{"compound": "cubic perovskite rubidium zinc fluoride", "space_group": "Pm-3m", "method": "PET-MAD-S 1.6 (machine-learned potential)", "conventional cell volume [Å³]": 69.11, "number of atoms in the cell": 5}